DFT results

tetragonal Zr3Si (No. 86)
functional: PET-MAD-S 1.6 (machine-learned potential)
unit-cell volume (32 atoms): 669.2 Å³

tetragonal ScN (No. 136)
functional: PBEsol
unit-cell volume (Z = 4): 116.2 Å³

monoclinic SiTeH2 (No. 8)
functional: r2SCAN+rVV10
remark: doubtful: it relaxed to a cell whose proportions differ from the given one's by over 8%
unit-cell volume (Z = 2): 193.5 Å³

tetragonal ZrSnO4 (No. 115)
functional: PBEsol
unit-cell volume (6 atoms): 68.18 Å³

hexagonal K2VCS (No. 187)
functional: BLYP
unit-cell volume (5 atoms): 121.6 Å³

Ti (Im-3m)
functional: vdW-DF-cx
unit-cell volume: 33.59 Å³
number of atoms in the cell: 2

Er2Ti2O7 (Fd-3m)
functional: HSE06
unit-cell volume (88 atoms): 1003 Å³

cubic Ag3PO4
functional: r2SCAN+rVV10
unit-cell volume: 214.2 Å³
number of atoms in the cell: 16

C14 SrMg2
functional: r2SCAN
unit-cell volume (12 atoms): 376.9 Å³

ZrNb2Pd3Zn6 (Imm2)
functional: PET-MAD-S 1.6 (machine-learned potential)
unit-cell volume: 370.0 Å³
number of formula units Z: 2

orthorhombic Sn2Pb2CGe3 (No. 25)
functional: LDA
unit-cell volume (8 atoms): 198.6 Å³

rhombohedral Mn3NiSe6 (No. 148)
functional: PBEsol
unit-cell volume (hexagonal axes, 30 atoms): 529.2 Å³

tetragonal ZnBe2CrN4 (No. 82)
functional: r2SCAN+rVV10
unit-cell volume (16 atoms): 144.8 Å³

MnFeAl (P63/mmc)
functional: r2SCAN
unit-cell volume (6 atoms): 80.10 Å³
volume per atom: 13.35 Å³

orthorhombic HfTi2Ni4Sb4 (No. 40)
functional: PBEsol
unit-cell volume: 811.0 Å³
number of atoms in the cell: 44

monoclinic Na2CaSc2O5 (No. 8)
functional: HSE06
unit-cell volume: 238.4 Å³
number of atoms in the cell: 20
volume per atom: 11.92 Å³

TiCu2Al3 (P4/mmm)
functional: HISS
unit-cell volume (6 atoms): 84.26 Å³
volume per atom: 14.04 Å³

GaAlN2 (P3m1)
functional: TM
unit-cell volume: 43.70 Å³
number of formula units Z: 1

monoclinic Pd6Au5Cd (No. 10)
functional: MACE-MPA-0 (machine-learned potential)
unit-cell volume: 202.6 Å³
number of atoms in the cell: 12

orthorhombic Mn2Fe10Pt2CoNi (No. 44)
functional: PET-OMat-S (machine-learned potential)
unit-cell volume: 398.2 Å³
number of atoms in the cell: 32

orthorhombic NbCrB2 (No. 38)
functional: r2SCAN
unit-cell volume (Z = 2): 79.12 Å³

rhombohedral Ni3SnPbS2 (No. 166)
functional: SevenNet-0 (machine-learned potential)
unit-cell volume (hexagonal axes): 364.5 Å³
number of formula units Z: 3

orthorhombic Zr4GaC2 (No. 63)
functional: r2SCAN
unit-cell volume: 461.7 Å³
number of atoms in the cell: 28
volume per atom: 16.49 Å³

B2 ScCu (Pm-3m)
functional: PET-OMAD-S (machine-learned potential)
unit-cell volume (2 atoms): 33.06 Å³